First-principles data

r2SCAN+rVV10, for the best-conducting or the mean polarisation predicts that Ga$_4$Ni$_3$Na$_6$K$_2$ (P$\bar{3}$m1) (remark: above a zero of ε1 at 3.74 eV that is too damped to count) has a first plasmon energy E$_p$ (best-conducting or mean polarisation) of 5.59 eV.